First-principles data

r²SCAN run on amorphous W70Al30 (remark: a learned potential made the glass; some cells are partly ordered; not converged) finished: thermoelectric power (TEP) at 300 K = 2.2 μV K⁻¹